First-principles data

With r2SCAN meta-GGA, we obtain for ZrTbB4 in P6/mmm, #191 a cell volume (6 atoms) of 67.20 Å³.
With r2SCAN meta-GGA, we obtain for Pt2CoSi6 in P-3m1, #164 a cell volume of 132.4 Å³ and a number of formula units Z of 1.
Calculations on Ga3Re in P6_3/m, #176 with DFT (PBE) yield a cell volume of 157.4 Å³ and a number of atoms in the cell of 8.
Calculations on Nb2TiZnO8 in C2/c, #15 with r2SCAN meta-GGA yield a cell volume of 530.4 Å³, a number of formula units Z of 4 and a volume per atom of 11.05 Å³.
With DFT (PBEsol), we obtain for SiGe in Iba2, #45 a cell volume of 310.2 Å³ and a number of formula units Z of 8.
With HSEsol, we obtain for Cd23Mg8PbSe32 in P-42m, #111 a cell volume (Z = 1) of 1776 Å³.
Calculations on ordered Ba0.25Sr0.75 in Fm-3m, #225 with MACE-MPA-0 (machine-learned potential) yield a cell volume of 899.9 Å³, a number of atoms in the cell of 16 and a volume per atom of 56.24 Å³.
With DFT (PBEsol), we obtain for Zn2Mg3O5 in I4/mmm, #139 a cell volume of 190.1 Å³ and a number of formula units Z of 2.
With BEEF-vdW, we obtain for RbH2I in Pmmn, #59 (remark: doubtful: it relaxed to a cell whose proportions differ from the given one's by over 8%) a cell volume (8 atoms) of 268.6 Å³.
Calculations on SrDy2O4 in Pnma with PBE0 yield a cell volume (28 atoms) of 408.8 Å³ and a volume per atom of 14.60 Å³.
Calculations on Al2B2PAs3 in Cm with r2SCAN meta-GGA yield a cell volume (Z = 2) of 280.0 Å³ and a volume per atom of 17.50 Å³.
With r2SCAN meta-GGA, we obtain for Nb6CrO7 in R-3, #148 a cell volume (hexagonal axes) of 1533 Å³, a number of formula units Z of 9 and a volume per atom of 12.17 Å³.
With r2SCAN+rVV10, we obtain for TaNBrCl in C2/m a cell volume (Z = 4) of 354.7 Å³.
With r2SCAN meta-GGA, we obtain for WMn3B8 in Fmmm, #69 a cell volume of 405.0 Å³ and a number of atoms in the cell of 48.
With r2SCAN meta-GGA, we obtain for Mg2GeO4 in Imma, #74 a cell volume of 288.4 Å³, a number of atoms in the cell of 28 and a volume per atom of 10.30 Å³.
Calculations on InSiO3 in P-31m with DFT (PBEsol) yield a cell volume (Z = 2) of 135.8 Å³ and a volume per atom of 13.58 Å³.